Calculated properties

HfAgSn2 intermetallic in P4/mmm
functional: HSE06
mean density of states in a window of roughly ±0.2 eV centred on EF: 0.396 states/eV per atom
average band velocity magnitude at EF: 6.005 10⁵ m/s

MgAu2Ga intermetallic in Fm-3m, +2.4% (001) biaxial strain
functional: GW (G0W0@PBEsol)
mean density of states in a window of roughly ±0.2 eV centred on EF: 0.264 states/eV per atom

Ge2Pb7C in R3m
functional: optB86b-vdW
mean density of states in a window of roughly ±0.2 eV centred on EF: 0.292 states/eV per atom

rock-salt boron phosphide
functional: LDA
mean density of states in a window of roughly ±0.2 eV centred on EF: 0.378 states/eV per atom
average band velocity magnitude at EF: 10.66 10⁵ m/s
energy difference ΔE with respect to the zincblende phase: 1022 meV atom⁻¹

Nb2V3Al in R-3m, +2.4% biaxial strain in the (11-20) plane
functional: HSE12s
mean density of states in a window of roughly ±0.2 eV centred on EF: 0.808 states/eV per atom
strain energy: 11.56 meV atom⁻¹
mean biaxial stress (tension positive): 4.900 GPa

KRuO3 (potassium ruthenium oxide) in Pm-3m
functional: LAK
mean density of states in a window of roughly ±0.2 eV centred on EF: 0.806 states/eV per atom

Ti2LiAl3 intermetallic in Cmmm, cell parameters taken from Ti2ZnAl3
functional: HSE06
mean density of states in a window of roughly ±0.2 eV centred on EF: 0.296 states/eV per atom

MnFeS2 (manganese iron sulfide) in P-4m2, -1% (001) biaxial strain
functional: rev-vdW-DF2
remark: not the ground state; doubtful
mean density of states in a window of roughly ±0.2 eV centred on EF: 0.710 states/eV per atom
average band velocity magnitude at EF: 1.617 10⁵ m/s
spin polarisation near the Fermi level: -39.00 %
maximum site-projected spin moment: 2.447 Bohr magnetons
MAE (positive for easy axis): -0.021 meV atom⁻¹
volumetric magnetocrystalline anisotropy Kmc (positive for easy axis, negative for easy plane): -0.197 MJ/m³

Ti2MoSb (titanium molybdenum antimonide) in P4/mmm
functional: HISS
mean density of states in a window of roughly ±0.2 eV centred on EF: 0.451 states/eV per atom
average band velocity magnitude at EF: 5.221 10⁵ m/s

LaAu2Li2 in I4/mmm, -0.8% biaxial strain in the (001) plane
functional: HSE06
mean density of states in a window of roughly ±0.2 eV centred on EF: 0.424 states/eV per atom

Mn2P in I4/mcm, +3.6% shear strain between [001] and [110]
functional: r2SCAN
mean density of states in a window of roughly ±0.2 eV centred on EF: 1.060 states/eV per atom
strain energy: 4.715 meV atom⁻¹
shear stress: 3.929 GPa

Lu2NS in R3m, cell parameters taken from Sc2NS
functional: r2SCAN+SOC
mean density of states in a window of roughly ±0.2 eV centred on EF: 0.348 states/eV per atom
average band velocity magnitude at EF: 4.645 10⁵ m/s

Ta5C3P2 in R-3m, -1.5% [0001] uniaxial strain
functional: HSE06
mean density of states in a window of roughly ±0.2 eV centred on EF: 0.211 states/eV per atom

Sc3Pt2Ga intermetallic in P4/mmm
functional: PBEsol
mean density of states in a window of roughly ±0.2 eV centred on EF: 0.528 states/eV per atom
arithmetic mean of the Voigt and Reuss shear moduli: 47.75 GPa
Young's modulus (Voigt–Reuss–Hill average): 126.8 GPa
elastic tensor component C11: 171.1 GPa
elastic tensor component C12: 119.1 GPa
elastic tensor component C13: 93.92 GPa

HoMn2Si2 (holmium manganese silicide) in I4/mmm
functional: PBEsol+SOC
mean density of states in a window of roughly ±0.2 eV centred on EF: 1.074 states/eV per atom
maximum site-projected spin moment: 3.492 Bohr magnetons
highest atom-resolved orbital moment mL in absolute value: 3.512 Bohr magnetons

AuZn5 intermetallic in P-62m, (0001) in-plane biaxial strain of -1.5%, no out-of-plane cell relaxation
functional: r2SCAN+rVV10
mean density of states in a window of roughly ±0.2 eV centred on EF: 0.162 states/eV per atom
strain energy: 5.882 meV atom⁻¹
mean biaxial stress (tension positive): -4.521 GPa

Fe3Sn intermetallic in P6_3/mmc
functional: PBEsol
mean density of states in a window of roughly ±0.2 eV centred on EF: 0.645 states/eV per atom
spin polarisation near the Fermi level: -5.71 %
maximum site-projected spin moment: 2.234 Bohr magnetons
measured: ordered moment 2.27 μB (D0_19, for Fe, 77 K)

Ti5Mo4Al in P4/mmm
functional: r2SCAN
mean density of states in a window of roughly ±0.2 eV centred on EF: 1.284 states/eV per atom

Pd4Cu3Ga2 intermetallic in P-3m1, (10-10) face, 10.9 Å thick layer
functional: PBEsol
mean density of states in a window of roughly ±0.2 eV centred on EF: 0.317 states/eV per atom

Ge7C in Amm2
functional: HSE06
mean density of states in a window of roughly ±0.2 eV centred on EF: 0.055 states/eV per atom

ZrTiAg intermetallic in P4/nmm, (100) face, 10.4 Å thick layer
functional: r2SCAN
mean density of states in a window of roughly ±0.2 eV centred on EF: 1.135 states/eV per atom

SrPbCu2P2 (strontium lead copper phosphide) in P-3m1, cell parameters taken from SrPbCu2As2
functional: MN12-SX
mean density of states in a window of roughly ±0.2 eV centred on EF: 0.067 states/eV per atom

Sn2PbSi in P-6m2, on the lattice of Sn2GeSi
functional: HSE12s
mean density of states in a window of roughly ±0.2 eV centred on EF: 0.145 states/eV per atom

Co2PtNi3 intermetallic in P3m1, -2.4% (0001) biaxial strain
functional: PBEsol
mean density of states in a window of roughly ±0.2 eV centred on EF: 1.171 states/eV per atom
spin polarisation near the Fermi level: -70.85 %
maximum site-projected spin moment: 1.730 Bohr magnetons
orbital moment m_orb of the most strongly magnetic element: 0.073 Bohr magnetons
strain energy: 22.82 meV atom⁻¹
mean biaxial stress (tension positive): -13.82 GPa

NiCo2Pt in P4/mmm
functional: mBEEF
mean density of states in a window of roughly ±0.2 eV centred on EF: 0.698 states/eV per atom
average band velocity magnitude at EF: 3.825 10⁵ m/s
spin polarisation near the Fermi level: -62.84 %
maximum site-projected spin moment: 2.086 Bohr magnetons

Mo5NbRh2 intermetallic in P-4m2, cell parameters taken from Ta5NbRh2
functional: PBEsol
mean density of states in a window of roughly ±0.2 eV centred on EF: 1.380 states/eV per atom

Mg3Cu3In intermetallic in R-3m
functional: LDA
remark: doubtful
mean density of states in a window of roughly ±0.2 eV centred on EF: 0.316 states/eV per atom

HfAu5Zn4 intermetallic in P4/mmm
functional: r2SCAN
mean density of states in a window of roughly ±0.2 eV centred on EF: 0.365 states/eV per atom

LaCuGe3 (lanthanum copper germanide) in I4mm
functional: HSE06
mean density of states in a window of roughly ±0.2 eV centred on EF: 0.275 states/eV per atom

ZrTi2Mo intermetallic in P4/mmm
functional: r2SCAN
mean density of states in a window of roughly ±0.2 eV centred on EF: 1.517 states/eV per atom
average band velocity magnitude at EF: 2.861 10⁵ m/s
direction-averaged ωp: 4.787 eV
ωp (basal plane): 5.234 eV
bare c-axis plasma frequency ωp,c: 3.734 eV
direction-averaged ρλ: 7.247 10⁻¹⁶ Ω m²

Ir2Co2NiAl5 in P2/m
functional: HSE06
mean density of states in a window of roughly ±0.2 eV centred on EF: 0.227 states/eV per atom

LaTaNbCu2 intermetallic in I-4m2, cell parameters taken from LaTaNbIr2
functional: M11-L
mean density of states in a window of roughly ±0.2 eV centred on EF: 1.339 states/eV per atom